{"compound": "Ni3Sn-type LaAl3", "space_group": "P63/mmc", "method": "PET-OMat (a learned potential that was trained on PBE), at its own relaxed structure and not DFT's", "volume of the unit cell (8 atoms) [Å³]": 178.1}
{"compound": "zinc-blende SnC", "space_group": "F-43m, No. 216", "method": "DFT (r2SCAN)", "cell volume V (Z = 4) [Å³]": 128.6, "volume per atom [Å³]": 16.08}